Computed values

compound; space group; theory; result
K6Po2O; P-3m1; r2SCAN shifted to the HSE06 gap + SOC; "calculated absorption onset energy minus bandgap 0.04 eV; direct-transition absorption onset at α = 10 × 10⁴ cm⁻¹ 2.87 eV; direct optical absorption coefficient α at λ = 589 nm 4.3 per μm; photovoltaic efficiency limit of a 0.5 μm film from direct optical transitions 26.5 %"
tetragonal BaO2(001) on top of trigonal Ag2BaS2(0001), coincidence cell 3; -; r2SCAN+rVV10; "work of separation 0.638 J/m2; closest atomic contact across the interface 2.39 Å; interface dipole Δ -0.742 eV"